Calculated properties

| crystal | symmetry | theory | static birefringence Δn (IPA) | long-wavelength refractive index (IPA) |
|---|---|---|---|---|
| Bi2Si3O9 | No. 176 | r²SCAN with independent particles and HSE06's gap, at long wavelengths | 0.037 | 1.80 |